Computed values

orthorhombic AgRa₂O₃ (Immm, No. 71) | DFT (r2SCAN) | mean Bader basin volume (Ag): 18.4 Å³ | mean Bader basin volume (Ra): 27.3 Å³ | mean Bader basin volume (O): 14.9 Å³
monoclinic Bi₂GaAu₄Sb (P2/m, No. 10) | DFT (r2SCAN) | mean Bader basin volume (Au): 24.6 Å³ | mean Bader basin volume (Ga): 14.9 Å³ | mean Bader basin volume (Bi): 25.1 Å³ | mean Bader basin volume (Sb): 21.7 Å³